Simulation summary

Task: estimate the r²SCAN result for Sc4AgAu2Ga in R-3m.
Answer: stiffness matrix element C<sub>11</sub> 167 GPa, stiffness matrix element C<sub>12</sub> 75.2 GPa, stiffness matrix element C<sub>13</sub> 64.5 GPa, stiffness matrix element C<sub>33</sub> 172 GPa, stiffness matrix element C<sub>44</sub> 31.3 GPa and stiffness matrix element C<sub>14</sub> -15.2 GPa